{"formula": "Li₂CuSb", "sg": "F4̄3m", "xc": "PBEsol", "unit cell volume [Å³]": 244.6, "number of formula units Z": 4}
{"formula": "orthorhombic ruthenium diboride", "xc": "r2SCAN", "unit cell volume [Å³]": 53.76, "number of formula units Z": 2}
{"formula": "Sn₂S₃Se", "sg": "P3m1", "xc": "MACE-MPA-0+D3(BJ) (machine-learned potential)", "unit cell volume [Å³]": 140.0, "number of formula units Z": 1}
{"formula": "TlLa₄Te₃", "sg": "I4/mmm", "xc": "r²SCAN+rVV10", "conventional cell volume (16 atoms) [Å³]": 545.6}
{"formula": "CoNiCu₃", "sg": "R3m", "xc": "EAM (force field)", "cell volume V (hexagonal axes) [Å³]": 172.3, "number of formula units Z": 3}
{"formula": "Sb4Se3S3", "sg": "Pmn21", "xc": "PBE+D3(BJ)", "unit cell volume [Å³]": 500.5, "number of formula units Z": 2}
{"formula": "TiCu₄As₂P₂", "sg": "P3m1", "xc": "r²SCAN+rVV10", "volume of the conventional unit cell (18 atoms) [Å³]": 281.9}
{"formula": "Pt₃Cu₅", "sg": "Cmmm", "xc": "r2SCAN", "unit cell volume (16 atoms) [Å³]": 208.5}
{"formula": "CdZn₂S₂Se", "sg": "R3m", "xc": "HSE06", "volume of the unit cell (hexagonal axes, 18 atoms) [Å³]": 407.8}
{"formula": "ZrVSi", "sg": "P4/nmm", "xc": "MACE-MPA-0 (machine-learned potential)", "volume of the unit cell [Å³]": 99.31, "number of atoms in the cell": 6, "volume per atom [Å³]": 16.55}
{"formula": "In₂AlPAs₂", "sg": "Cm", "xc": "PET-OMAD-S (machine-learned potential)", "cell volume V [Å³]": 304.3, "number of formula units Z": 2, "volume per atom [Å³]": 25.35}
{"formula": "La₂Pt₄GaAl₃", "sg": "P4̄m2", "xc": "PET-OMat-S (machine-learned potential)", "volume of the unit cell [Å³]": 197.5, "number of formula units Z": 1}